[r2SCAN-L] RuPtAgAl (F-43m, cubic) (remark: another spin order may be lower): total spin moment = 0.88 μB per formula unit
[sX-LDA] Ca3FeNb2O9 (P-3m1, trigonal) (remark: another spin order may be lower): total spin moment = 4.00 μB per formula unit
[r²SCAN] ThSc2Co9 (R-3m, rhombohedral): total spin moment = 11.46 μB per formula unit
[r²SCAN] ZrMnSi (P4/nmm, tetragonal): total spin moment = 0.00 μB per formula unit
[r2SCAN+rVV10] NaBiCl4 (P2/c): total spin moment = 0.00 μB per formula unit
[r2SCAN+rVV10] CrSn3P4 (C2/m, monoclinic): total spin moment = 0.00 μB per formula unit
[r2SCAN+U] SrCaCu(PO4)2 (P-1, triclinic): total spin moment = 0.00 μB per formula unit
[r²SCAN] MnPd5Al2 (I4/mmm, tetragonal): total spin moment = 0.00 μB per formula unit
[r²SCAN] Dy3Cu2Ga3 (Cmcm) (remark: 4f moments left out): total spin moment = 0.00 μB per formula unit
[r²SCAN] rubidium strontium fluoride (R3c, rhombohedral): total spin moment = 0.00 μB per formula unit
[r²SCAN] Lu2Mn2B7C (Pmc21, orthorhombic): total spin moment = 0.00 μB per formula unit
[r²SCAN] Hf3AlO (Cmcm, orthorhombic): total spin moment = 0.00 μB per formula unit
[r²SCAN] Cs2ErGaBr6 (P21/c, monoclinic) (remark: 4f moments left out): total spin moment = 0.00 μB per formula unit
[HSE06] Th2N2Te (I4/mmm, tetragonal): total spin moment = 0.00 μB per formula unit
[r²SCAN] ZnRh2O5 (Imm2, orthorhombic): total spin moment = 1.97 μB per formula unit
[PBEsol] Hf2Ti2VSe10 (C2/m) (remark: another spin order may be lower): total spin moment = 1.36 μB per formula unit